According to r2SCAN+rVV10, Zn4B6O13 (I-43m, #217) has a unit cell volume (Z = 2) of 413.1 Å³.

At the SevenNet-l3i5 (machine-learned potential) level, ruthenium monoboride (P6_3/mmc, #194) shows a unit-cell volume (4 atoms) of 42.13 Å³.

According to PBEsol, CeNi (Cmcm, #63) has a cell volume of 153.1 Å³ and a number of atoms in the cell of 8.

According to PBEsol, Sn2Ge3Se2S3 (Cm, #8) has a cell volume V of 451.5 Å³ and a number of formula units Z of 2.